Simulation summary

## WMoO₄ (Cmmm)
r²SCAN+U results
Cv (T = 50 K): 12.6 J/(mol K)
Cv (T = 100 K): 40.2 J/(mol K)
Cv (T = 200 K): 85.8 J/(mol K)
Cv (T = 298 K): 111.0 J/(mol K)
Cv (T = 600 K): 137.4 J/(mol K)
Cv (T = 1000 K): 145.2 J/(mol K)